Formula  Space group  Method  Result
Y2Ni2B2CN  P4mm  DFT (r2SCAN)  E_hull 3 meV per atom; atomization energy per atom 6.20 eV/atom; DOS at E_F 0.39 per eV per atom; unenhanced Sommerfeld coefficient γ 7.36 mJ/(mol K²); crystallographic density D_x 6.09 g/cm³
Y-Rh-Au-Zn compound Y3RhAu2Zn3  P-62m  DFT (r2SCAN)  E_hull 21 meV per atom; atomization energy per atom 3.96 eV/atom; DOS at E_F 0.77 per eV per atom; unenhanced Sommerfeld coefficient γ 16.38 mJ/(mol K²); crystallographic density D_x 8.80 g/cm³; spin-orbit-corrected formation energy per atom -0.748 eV/atom
Zr-Ni-Ir-Zn compound Zr3Ni2IrZn3  P-62m  DFT (r2SCAN)  E_hull 73 meV per atom; atomization energy per atom 4.71 eV/atom; DOS at E_F 0.64 per eV per atom; unenhanced Sommerfeld coefficient γ 13.50 mJ/(mol K²); crystallographic density D_x 9.05 g/cm³; spin-orbit-corrected formation energy per atom -0.495 eV/atom
TiSe (titanium selenide)  P-6m2  DFT (r2SCAN)  E_hull 0.0 meV per atom; atomization energy per atom 4.89 eV/atom; DOS at E_F 0.17 per eV per atom; unenhanced Sommerfeld coefficient γ 0.80 mJ/(mol K²); crystallographic density D_x 6.16 g/cm³
Mg-Pd-Al compound Mg2Pd3Al9  C2/c  DFT (r2SCAN)  E_hull 17 meV per atom; atomization energy per atom 3.88 eV/atom; DOS at E_F 0.21 per eV per atom; unenhanced Sommerfeld coefficient γ 7.0 mJ/(mol K²); crystallographic density D_x 4.43 g/cm³
Sc-Co-Pd compound Sc5CoPd2  Pbam  DFT (r2SCAN)  E_hull 51 meV per atom; atomization energy per atom 4.65 eV/atom; DOS at E_F 0.58 per eV per atom; unenhanced Sommerfeld coefficient γ 10.96 mJ/(mol K²); crystallographic density D_x 5.48 g/cm³
Sc4HfNi5  P4/mmm  DFT (r2SCAN)  E_hull 16 meV per atom; atomization energy per atom 5.03 eV/atom; DOS at E_F 0.69 per eV per atom; unenhanced Sommerfeld coefficient γ 16.3 mJ/(mol K²); crystallographic density D_x 6.90 g/cm³; spin-orbit-corrected formation energy per atom -0.459 eV/atom
Ti-Pd-Au compound TiPd2Au2  C2/m  DFT (r2SCAN)  E_hull 0.0 meV per atom; atomization energy per atom 4.42 eV/atom; DOS at E_F 0.52 per eV per atom; unenhanced Sommerfeld coefficient γ 6.15 mJ/(mol K²); crystallographic density D_x 13.7 g/cm³; spin-orbit-corrected formation energy per atom -0.487 eV/atom